Calculated properties

Crystal & Space group & Case & Functional & Remark & Binding energy (positive if they attract) (Hf_Si(0) + v_Si(0) → Hf_Si–v_Si(0)) [eV] \\
\hline
β-Si3N4 & P63/m & Hf on Si's site next to a vacancy of Si & PBE0 & Hf_Si–v_Si(0) can rearrange into a lower defect; the host may rearrange around Hf_Si–v_Si(0); Hf_Si–v_Si can rearrange into a lower defect; v_Si can rearrange into a lower defect & 1.82 \\